DFT results

Ga3P2As (space group I-4m2, no. 119)
functional: PBEsol
direction-averaged hole mass mh (harmonic mean): 0.166 m_e

zinc-blende ZnS (space group F-43m), at 4.5 GPa
functional: r²SCAN
direction-averaged hole mass mh (harmonic mean): 0.395 m_e
observed: ZnS (zincblende, F-43m) at ambient pressure: hole mass 0.59 m_e (300 K)

Li2NbVF6 (space group R3, no. 146)
functional: r²SCAN
remark: doubtful
direction-averaged hole mass mh (harmonic mean): 2.977 m_e

aluminum arsenide (AlAs), -2.4% uniaxial strain parallel to [001]
functional: PBE+D3(BJ)
direction-averaged hole mass mh (harmonic mean): 0.259 m_e
strain energy: 2.962 meV/atom
σ (uniaxial, tension positive): -1.675 GPa